Calculated properties

LiSrIn4 (space group Immm) by r²SCAN+rVV10 -> calculated band gap 0.0 eV
Nb3WMo2, (001) thin film, about 14 Å thick ({110} on the underlying cubic axes), with Ta for the outermost Mo by PBEsol -> calculated band gap 0.0 eV
orthorhombic Ba2GaZrTe5 (space group Cmc2_1) by r²SCAN+rVV10 -> calculated band gap 0.0 eV
LaBr3, (0001) film, about 11 Å thick by HSEsol -> calculated band gap 4.5 eV
Mn2Bi3, (0001) thin film, about 9 Å thick, with Cr for the outermost Mn by HSE06 -> calculated band gap 0.0 eV
tetragonal K3IrO4 (space group I4/mmm) by HSE06 -> calculated band gap 1.5 eV
monoclinic LaPtAu11 (space group C2/m) by r2SCAN -> calculated band gap 0.0 eV
Sr15Ca4Mg (space group P4/mmm) by r2SCAN -> calculated band gap 0.0 eV
Ca(NH3)2Br2 (space group C2/m) by HSE06 -> calculated band gap 5.7 eV
NbCr2MnO8 (space group Cm) by HSE06 (remark: doubtful) -> calculated band gap 1.0 eV
monoclinic Ca6Ge2O (space group P2_1/c) by HSE06 -> calculated band gap 0.8 eV
trigonal ZrVBr6 (space group P-31m) by HSE06 -> calculated band gap 2.4 eV
monoclinic Cm2Ta2O7Cl2 (space group C2/m) by HSE06 -> calculated band gap 4.5 eV
monoclinic BaCdPuO5 (space group C2/c) by HSE06 -> calculated band gap 2.5 eV
monoclinic Ba2GaGeP (space group P2_1/m) by HSE06 -> calculated band gap 0.4 eV
Ba6Si (space group P21/c) by r2SCAN -> calculated band gap 0.0 eV
orthorhombic MoCo2 (space group Cmcm) by PBEsol -> calculated band gap 0.0 eV
monoclinic RbKMnSe2S (space group C2/m) by HSE06 -> calculated band gap 0.8 eV
rhombohedral Ba2PtGa (space group R3m) by rev-vdW-DF2 -> calculated band gap 0.0 eV
monoclinic potassium hexachlorotellurate by r²SCAN+rVV10 -> calculated band gap 2.9 eV
hexagonal Ag3Au3Al2 (space group P-62m) by r2SCAN -> calculated band gap 0.0 eV
8H hexagonal perovskite LiBa4Ta3O12 by r²SCANh -> calculated band gap 4.5 eV
monoclinic CuMgCl3 (space group P2_1/m) by r²SCAN+rVV10 -> calculated band gap 2.5 eV
monoclinic NiVO4(001) surface (space group C2/m), 12.0 Å film by r²SCAN+rVV10 -> calculated band gap 0.0 eV
monoclinic ordered WS1.75Se0.25 (space group Cm) by GFN1-xTB (tight binding) (remark: doubtful: it relaxed to a cell whose proportions differ from the given one's by over 8%) -> calculated band gap 1.7 eV
tetragonal MnGaNbO6 (space group P4_2nm) by HSE06 -> calculated band gap 2.4 eV
Au3SnBi3 (space group R-3) by r²SCAN+rVV10 -> calculated band gap 0.0 eV
monoclinic NaTlBeCl4 (space group P2_1/m) by HSE06 -> calculated band gap 5.4 eV
orthorhombic BaAgAl2Si (space group Imm2) by HSEsol+SOC -> calculated band gap 0.0 eV
Ga2TaPO8 (space group Cmmm), at 6 GPa by B3LYP -> calculated band gap 3.3 eV
tetragonal Ir3Si (space group I4/mcm), +4.5% biaxial strain in the (001) plane by LDA -> calculated band gap 0.0 eV
orthorhombic Tl2VBrCl5 (space group Imm2) by HSE06 -> calculated band gap 1.7 eV